{"compound": "wurtzite GaN", "space_group": "P63mc", "system": "Mn on Ga's site next to a vacancy of N", "method": "HSE06", "remark": "shallow levels aren't counted", "upper limit of the stable charge-state range [e]": 3, "min. stable charge state [e]": -1}
{"compound": "cuprite (Cu₂O)", "system": "chlorine–vacancy complex (Cl_O–V_O)", "method": "HSE06", "remark": "shallow levels aren't counted", "upper limit of the stable charge-state range [e]": 1, "min. stable charge state [e]": -1}